| compound | space group | case | functional | remark | result |
|---|---|---|---|---|---|
| amorphous Hf51Ta49 oxide | - | - | r²SCAN+rVV10 | a learned potential made the glass | Born effective charge averaged over Hf atoms 5.17 e; Born effective charge averaged over O atoms -2.46 e; Born effective charge averaged over Ta atoms 5.87 e |
| chromium monosilicide (CrSi) | P4/nmm | - | DFT (r2SCAN) | - | free-carrier plasma energy without interband screening 3.23 eV; smallest principal value of unscreened ħω_p 2.37 eV; lowest plasmon frequency 21.72 eV; solar absorptivity of the opaque material 46 %; VLT (10 nm film) 29 %; hyperbolic spectral bandwidth Δ(ħω) 0.00 eV |
| La(SeO3)Cl | Pnma | - | DFT (r2SCAN) | - | average volume per atom 21.2 Å³/atom |
| C6H8AgN3O2 | P21 | electrons | HSE06 + SOC | - | S at carrier concentration 1e+18 cm⁻³ and T = 600 K -704 uV/K; S at carrier concentration 1e+19 cm⁻³ and T = 600 K -505 uV/K; S at carrier concentration 1e+20 cm⁻³ and T = 600 K -307 uV/K; S at carrier concentration 1e+21 cm⁻³ and T = 600 K -111 uV/K |
| Zr3GeO8 | I-42m | - | DFT (r2SCAN) | - | shear modulus 64.1 GPa; elastic modulus (E) 175 GPa |
| LaCu7O12 | Im-3 | - | DFT (r2SCAN) | - | net magnetic moment μ 0.00 μB/atom |
| GaAl2Ge | R3m | - | hybrid DFT (HSE06) | doubtful: it includes the strain energy of another functional's geometry | formation energy from the elements 0.11 eV per atom |
| RbAlTe2 | I4/mcm | - | SG4 | - | lowest zone-center optical phonon frequency (negative if imaginary) 53.62 cm⁻¹; mean high-frequency relative permittivity 6.393; zero-frequency electronic refractive index (directional average) 2.528 |